DFT results

At the SevenNet-0 (machine-learned potential) level, TaMoW$_2$ in Pmmm, orthorhombic shows a cell volume V (Z = 1) of 66.10 Å³ and a volume per atom of 16.52 Å³.
According to r2SCAN+rVV10, WB$_2$S$_4$ in P$\bar{6}$m2, hexagonal has a cell volume of 117.9 Å³ and a number of formula units Z of 1.
At the r2SCAN+D3(BJ)-ATM level, Al5GaN5As in P1 shows a cell volume V (12 atoms) of 144.8 Å³.
According to MACE-MPA-0 (machine-learned potential), CoNi3 in I4/mmm has a conventional cell volume (8 atoms) of 87.69 Å³.
At the r2SCAN+rVV10 level, La$_3$ZnSi$_2$ in Cmcm, orthorhombic shows a volume of the conventional unit cell (24 atoms) of 629.5 Å³.
According to MACE-MPA-0 (machine-learned potential), Na$_2$CuNbO$_4$ in P$\bar{6}$m2, hexagonal has a volume of the unit cell of 110.1 Å³, a number of formula units Z of 1 and a volume per atom of 13.77 Å³.
At the DFT (PBEsol) level, RbNaAuSb in Ama2, orthorhombic shows a unit-cell volume of 502.6 Å³ and a number of formula units Z of 4.
At the DFT (PBEsol) level, KScHf$_2$O$_6$ in P4/mmm, tetragonal shows a volume of the conventional unit cell (Z = 1) of 130.3 Å³ and a volume per atom of 13.03 Å³.
At the r2SCAN+rVV10 level, LiMg2AlTeSe3 in R-3m shows a volume of the unit cell (hexagonal axes, 48 atoms) of 1116 Å³.
At the GFN1-xTB (tight binding) level, Al$_5$GaNP$_3$As$_2$ in Pm, monoclinic shows a cell volume V (Z = 1) of 240.2 Å³.
At the PET-OMATPES (a learned potential that was trained on r2SCAN), at its own relaxed structure and not DFT's level, ilmenite FeTiO$_3$ shows a conventional cell volume (hexagonal axes, Z = 6) of 308.1 Å³ and a volume per atom of 10.27 Å³.
According to r2SCAN meta-GGA, LaMn$_2$Ge$_2$ in I4/mmm, tetragonal has a unit-cell volume of 197.3 Å³ and a number of atoms in the cell of 10.